MnAs2Se4 (space group C2/m)
functional: r²SCAN+rVV10
bulk modulus K: 29 GPa

LaAgIn5 (space group P4/mmm)
functional: r²SCAN+SOC
theoretical Eg: 0.00 eV

epsilon1-Cu3Ge (space group Pmmn, orthorhombic), +0.8% [010] uniaxial strain
functional: DFT-PBEsol
volume: 12.3 Å³/atom

Mo3CsI3Cl4 (space group P-31c, trigonal)
functional: r²SCAN+U+rVV10
principal component of the electric field gradient at the molybdenum site: -10.4 ×10²¹ V/m²
molybdenum electric field gradient (EFG) asymmetry parameter: 0.11
modulus of the molybdenum nuclear quadrupole coupling e²Qq/h: 5.52 MHz
highest pure quadrupole resonance frequency of molybdenum: 1.65 MHz
principal component of the electric field gradient at the iodine site: 32.5 ×10²¹ V/m²
iodine electric field gradient (EFG) asymmetry parameter: 0.22